Calculated properties

Task: estimate the LDA result for Ta2NbN3 [Cm, monoclinic].
Answer: unit-cell volume (Z = 2) 125.6 Å³

Task: estimate the PBEsol result for Be2HgSe3 [Cc, monoclinic].
Answer: unit-cell volume 484.1 Å³, number of atoms in the cell 24 and volume per atom 20.17 Å³

Q: What does HSEsol give for SnSi6C [P-42m, tetragonal]?
A: The unit-cell volume is 146.2 Å³, the number of atoms in the cell is 8 and the volume per atom is 18.28 Å³.

Task: estimate the r2SCAN result for TiAu4 [I4/m].
Answer: unit-cell volume (Z = 2) 169.9 Å³

Q: What does optB86b-vdW give for Ga4Sb3As [P3m1]?
A: The unit-cell volume is 222.1 Å³, the number of formula units Z is 1 and the volume per atom is 27.76 Å³.

Q: What does TPSSh give for La2Al2TeSe3 [Pm, monoclinic]?
A: The unit-cell volume (8 atoms) is 204.5 Å³.

Task: estimate the LDA result for TaNbMo2Ni12 [Pmm2, orthorhombic].
Answer: unit-cell volume 181.8 Å³ and number of atoms in the cell 16

Task: estimate the MS1 result for Cd4SSe2Te [R3m, rhombohedral].
Answer: unit-cell volume (hexagonal axes) 712.7 Å³ and number of atoms in the cell 24